Computed values

formula	symmetry	theory	result
LaScGa2	P4/mmm	PET-OMat-S (machine-learned potential)	cell volume V 90.58 Å³; number of atoms in the cell 4
Sc2CoCuSn2	Pmc21	r2SCAN	unit cell volume (12 atoms) 225.7 Å³; volume per atom 18.81 Å³
Cu4Ga3IrTe8	P-4, #81	r2SCAN	cell volume (16 atoms) 429.3 Å³
LaPdSb	F-43m, #216	PBEsol	conventional cell volume 307.1 Å³; number of atoms in the cell 12
Mg2O3Zn	P-3m1, #164	MACE-MPA-0 (machine-learned potential)	cell volume (12 atoms) 117.8 Å³; volume per atom 9.818 Å³
ordered FrPtBr1.5Cl1.5	R-3m, #166	PET-MAD-S 1.6 (machine-learned potential)	unit cell volume (hexagonal axes, 30 atoms) 837.7 Å³
Ca3Ga3O14SbSi2	P321, #150	HSE06	unit cell volume (Z = 1) 286.1 Å³
Co3PdGeSi3	R3	HSE06	volume of the unit cell (hexagonal axes, 24 atoms) 279.0 Å³
MgNiZr	P-62m, #189	SevenNet-0 (machine-learned potential)	unit cell volume (Z = 3) 157.8 Å³; volume per atom 17.53 Å³
InPtSr	Pnma, #62	r2SCAN	unit cell volume (Z = 4) 294.0 Å³; volume per atom 24.50 Å³
barite-type BaCrO4	-	r2SCAN+rVV10	conventional cell volume 361.2 Å³; number of atoms in the cell 24; volume per atom 15.05 Å³
ordered LiBeP0.5As0.5	P4mm, #99	r2SCAN	volume of the unit cell 82.21 Å³; number of atoms in the cell 6
CaSc3Ge4Te4	P4mm	r2SCAN+rVV10	cell volume V 278.4 Å³; number of atoms in the cell 12
ordered ZnSn0.5Ge0.5P2	I-4, #82	HSE06	conventional cell volume 342.9 Å³; number of atoms in the cell 16
SrMn4O5	C2	r2SCAN+U	cell volume V (40 atoms) 575.2 Å³
Ga2AlN2As	Imm2	r2SCAN	volume of the conventional unit cell (12 atoms) 171.0 Å³
Hf2NiRuSb2	I-42d, #122	r2SCAN	unit cell volume (Z = 4) 472.1 Å³
In2NP	R3m	PBEsol	unit cell volume (hexagonal axes) 241.8 Å³; number of atoms in the cell 12
Co3Cu2Ni2	C2/m, #12	EAM (force field)	unit cell volume (14 atoms) 157.6 Å³; volume per atom 11.25 Å³
CsNaTe	P4/nmm, #129	HSEsol	unit cell volume 234.4 Å³; number of atoms in the cell 6
TlSe-type InTe2Tl	-	r2SCAN+rVV10	unit cell volume (Z = 4) 527.5 Å³
CoFePd2	Fm-3m, #225	MACE-MPA-0 (machine-learned potential)	volume of the conventional unit cell (16 atoms) 226.0 Å³
rhombohedral Br3CsGe	R3m, #160	PBEsol	volume of the conventional unit cell (hexagonal axes) 495.2 Å³; number of atoms in the cell 15
HfS3SeW	P3m1, #156	rev-vdW-DF2	conventional cell volume (6 atoms) 121.7 Å³
Cr5Ga2Zr	P-4m2, #115	PBEsol	cell volume 104.4 Å³; number of atoms in the cell 8
La2MnPd9	P4/mmm	r2SCAN	unit cell volume 208.4 Å³; number of atoms in the cell 12
Ba4SbTe2Cl	I4/mmm	PBEsol	cell volume V 645.9 Å³; number of atoms in the cell 16
HfZrTi2N4	Cmmm	r2SCAN	conventional cell volume 172.8 Å³; number of formula units Z 2; volume per atom 10.80 Å³
K2O12STi6	C2/m, #12	r2SCAN+rVV10	unit cell volume (42 atoms) 572.0 Å³
Cu5ScY4	P4/mmm, #123	PET-MAD-S 1.6 (machine-learned potential)	volume of the conventional unit cell (Z = 1) 199.9 Å³
BC8 C	-	r2SCANh	cell volume V 88.48 Å³; number of atoms in the cell 16
Nb4MoO13	P1	r2SCAN	unit cell volume 218.3 Å³; number of atoms in the cell 18